DFT results

Task: estimate the DFT-r2SCAN result for Sr2VO3(PO4) (space group Cm) (remark: signs depend on the cell's orientation).
Answer: e<sub>31</sub> 0.00 C m⁻², e<sub>32</sub> -0.17 C m⁻², e<sub>33</sub> -0.07 C m⁻² and e<sub>35</sub> -0.05 C m⁻²

Task: estimate the DFT-r2SCAN result for VCoGe (space group F-43m) (remark: signs depend on the cell's orientation).
Answer: e<sub>14</sub> -1.66 C m⁻²

Task: estimate the DFT-r2SCAN result for monoclinic AlGaO<sub>8</sub>P<sub>2</sub> (space group C2) (remark: signs depend on the cell's orientation).
Answer: e<sub>14</sub> -0.28 C m⁻², e<sub>16</sub> -0.04 C m⁻², e<sub>21</sub> -0.06 C m⁻², e<sub>22</sub> -0.07 C m⁻², e<sub>23</sub> 0.07 C m⁻² and e<sub>25</sub> -0.29 C m⁻²

Q: What does DFT-r2SCAN give for SrAg2GeSe2S2 (space group C2) (remark: signs depend on the cell's orientation)?
A: The e<sub>14</sub> is -0.09 C m⁻², the e<sub>16</sub> is -0.04 C m⁻², the e<sub>21</sub> is -0.06 C m⁻², the e<sub>22</sub> is 0.30 C m⁻², the e<sub>23</sub> is 0.09 C m⁻² and the e<sub>25</sub> is -0.28 C m⁻².

Q: What does r2SCAN+rVV10 and r2SCAN give for orthorhombic ordered CdTe<sub>0.25</sub>Se<sub>0.75</sub> (space group Pmm2) (remark: signs depend on the cell's orientation)?
A: The e<sub>15</sub> is 0.18 C m⁻², the e<sub>24</sub> is -0.18 C m⁻², the e<sub>31</sub> is 0.17 C m⁻², the e<sub>32</sub> is -0.18 C m⁻² and the e<sub>33</sub> is -0.01 C m⁻².

Task: estimate the r2SCAN+rVV10 and r2SCAN result for AgIn4AlTe8 (space group P-42m) (remark: signs depend on the cell's orientation).
Answer: e<sub>14</sub> -0.15 C m⁻² and e<sub>36</sub> -0.20 C m⁻²

Task: estimate the DFT-r2SCAN result for orthorhombic BaF<sub>4</sub>Mg (space group Cmc2<sub>1</sub>) (remark: signs depend on the cell's orientation).
Answer: e<sub>15</sub> 0.02 C m⁻², e<sub>24</sub> 0.55 C m⁻², e<sub>31</sub> -0.01 C m⁻², e<sub>32</sub> -0.26 C m⁻² and e<sub>33</sub> -0.66 C m⁻²

Task: estimate the PBEsol+U result for tetragonal BaCuFeO<sub>5</sub>Y (space group P4mm) (remark: signs depend on the cell's orientation).
Answer: e<sub>15</sub> 0.41 C m⁻², e<sub>31</sub> 0.30 C m⁻² and e<sub>33</sub> 2.09 C m⁻²

Q: What does r2SCAN and HSE06 give for Sr2InTiS5 (space group Cmc21) (remark: signs depend on the cell's orientation)?
A: The e<sub>15</sub> is 0.20 C m⁻², the e<sub>24</sub> is 0.17 C m⁻², the e<sub>31</sub> is 0.19 C m⁻², the e<sub>32</sub> is 0.32 C m⁻² and the e<sub>33</sub> is 0.69 C m⁻².